First-principles data

| crystal | space group | theory | cell volume V [Å³] | number of formula units Z |
|---|---|---|---|---|
| VTi2C3 | Immm, no. 71 | GGA-PBEsol | 113.7 | 2 |